Task: estimate the r2SCAN result for the nickel gold fluoride NiAuF (space group Cmc2$_1$).
Answer: single-crystal elastic constant C11 162 GPa, single-crystal elastic constant C12 70.1 GPa, single-crystal elastic constant C13 46.5 GPa, single-crystal elastic constant C22 134 GPa, single-crystal elastic constant C23 52.7 GPa and single-crystal elastic constant C33 115 GPa

Q: What does r2SCAN give for the indium scandium oxide InScO$_3$ (space group R3m)?
A: The mass per unit volume is 5.343 g/cm3, the average distance from each atom to its closest neighbor is 2.088 Å, the lattice parameter a is 3.437 Å, the c is 18.94 Å and the mean distance d$_{avg}$ of the 6 nearest atoms from the In site is 2.236 Å.

Task: estimate the r2SCAN with HSE06 band edges result for O on P's site in Mg3P2 (space group Ia-3) (site 24d at 0.27 0 0.25, in the growth that favours it most).
Answer: defect formation energy with E$_F$ halfway between the VBM and CBM 1.67 eV

Q: What does LDA give for the Y-Ti-Ir compound Y$_2$TiIr$_3$ (space group P4/mmm)?
A: The theoretical VBM–CBM gap is 0.00 eV.

Q: What does r2SCAN+U give for gadolinite-(Y) (FeBe$_2$Y$_2$Si$_2$O$_{10}$)?
A: The V/N is 10.4 Å3/atom.

Q: What does r2SCAN give for the cesium lanthanum sulfide CsLaS$_2$ (space group P6$_3$/mmc)?
A: The bulk elastic modulus is 39 GPa.

Task: estimate the r2SCAN+rVV10 with HSE06 band edges result for hexagonal MoTe$_2$(0001) covered by Y$_3$TaO$_7$(110).
Answer: valence band offset (Y$_3$TaO$_7$ relative to MoTe$_2$) -2.06 eV and conduction band offset (Y$_3$TaO$_7$ relative to MoTe$_2$) 1.79 eV

Q: What does r2SCAN+rVV10 give for Ba3AuO (space group C2/m)?
A: The plasma frequency ω$_p$ is 1.93 eV, the rms electron group velocity at E$_F$ is 2.65 ×10⁵ m/s, the resistivity–mean free path product (ρλ) is 40.6 ×10⁻¹⁶ Ω m², the lowest Drude plasma frequency is 1.57 eV, the highest plasma frequency ω$_p$ in any direction is 2.12 eV and the ρλ along the most favorable axis is 34.0 ×10⁻¹⁶ Ω m².

Q: What does PBEsol, with the gap widened to HSE06's give for B20 ruthenium monosilicide?
A: The ion-clamped dielectric constant (E$_g$ increased to the HSE06 value) is 30.5 and the static relative permittivity ε$_r$ with the bandgap opened to match HSE06 is 46.3.

Q: What does PBEsol give for the Pd-Au-Mg compound Pd$_2$AuMg (space group P4$_2$/mmc) ([110] axis strained uniaxially by +1%)?
A: The V/N is 15.6 Å3/atom.

Q: What does r2SCAN+rVV10 shifted to the HSE06 gap give for Se2Br (space group C2/m)?
A: The 589 nm refractive index for polarization 56° off the c-axis is 2.85, the refractive index at 589 nm for light polarized at 32° to a is 4.50 and the real part of the refractive index for E ∥ b at 589 nm is 4.64.

Task: estimate the MACE-MPA-0 (machine-learned potential) result for ordered AlP$_{0.125}$As$_{0.375}$Sb$_{0.5}$ (space group C2) ([010] axis strained uniaxially by +1.5%).
Answer: energy difference ΔE with respect to the unstrained lattice 0.990 meV atom⁻¹ and longitudinal stress in uniaxial tension (+) or compression (−) 0.831 GPa